Computed values

r2SCAN+rVV10 shifted to the HSE06 gap run on C12H8CdCl2N2 in C2/c finished: threshold energy for direct absorption of 1 per micrometer = 3.62 eV, computed energy difference ΔE (absorption onset minus band gap) = 0.09 eV, threshold energy for direct absorption of 10 per micrometer = 3.82 eV, α_direct at λ = 589 nm = 0.00 per μm, photovoltaic efficiency limit of a 0.5 μm film from direct optical transitions = 0.9 %
r²SCAN run on wurtzite BeSe in P63mc finished: maximum longitudinal piezoelectric coefficient e_33* = 0.36 C m⁻², maximum longitudinal piezoelectric strain coefficient = 2.2 pC/N, maximum shear piezoelectric coefficient d = 2.9 pC/N, magnitude of the hydrostatic piezoelectric strain constant = 0.4 pC/N, maximum longitudinal piezoelectric voltage coefficient g_33* = 32.1 mV m/N, max. thickness-mode k² = 1.0 %
r2SCAN+rVV10 run on SrIn₂O₄(100) (Pnma)/Si(111) (Fd3̄m) stack, coincidence cell 2 finished: separation work = 3.05 J m-2, closest atomic contact across the interface = 1.63 angstrom, interface dipole potential step ΔV = -0.906 eV
r2SCAN+rVV10 with HSE06 band edges run on BaCO₃(001) (Pnma) on a Cu₂O(111) (Pn3̄m) substrate finished: VBO (BaCO₃ relative to Cu₂O) = -2.54 eV, CBO (BaCO₃ relative to Cu₂O) = 1.78 eV
r2SCAN shifted to the HSE06 gap run on LiCaSb in Pnma, No. 62 finished: refractive index n_a at 589 nm = 3.67, refractive index along the b axis at 589 nm = 3.72, refractive index at 589 nm for light polarized along c = 3.65
r²SCAN run on Sr4Pt2Ag in R-3m finished: principal EFG component V_zz at the Ag site = -0.45 ×10²¹ V/m², Ag-site field-gradient asymmetry parameter = 0.00
r²SCAN run on SrAg2Sn2 in I4/mmm finished: unscreened intraband plasma energy = 5.42 eV, minimum Drude plasma frequency over polarization directions = 4.83 eV, lowest plasmon energy = 11.63 eV, fraction of incident sunlight absorbed by an opaque specimen = 46 %, fraction of daylight transmitted by a 10-nm-thick film = 36 %, bandwidth of hyperbolic dispersion = 0.00 eV
r2SCAN+rVV10 run on AgPoBr₄ in Cccm, No. 66 finished: ω_p = 4.16 eV, v_F,rms = 11.5 ×10⁵ m/s, bulk resistivity × electron mean free path = 32.6 ×10⁻¹⁶ Ω m², minimum unscreened plasma frequency = 0.24 eV, ħω_p (max) = 5.11 eV, product of bulk resistivity and mean free path (ρ_0λ) along the optimal axis = 21.6 ×10⁻¹⁶ Ω m²
r²SCAN run on CaScAgSn in F4̄3m, No. 216 finished: absorptive part of the interband relative permittivity at 3 eV = 15, absorptive part of the interband relative permittivity at 5 eV = 6.6
HSE run on Sr₂Cu₃O₄I₂ in I4/mmm, No. 139 finished: computed bandgap energy = 2.30 eV
HSE run on Li₅InF₈ in I4̄m2, No. 119 finished: computed smallest direct gap = 7.769 eV, directional harmonic mean hole mass ⟨1/m_h*⟩⁻¹ = 3.463 m_e
MACE-MPA-0 (machine-learned potential) run on HfTi₃Al₂ in P3̄m1, No. 164 finished: atomic volume = 17.3 Å³/atom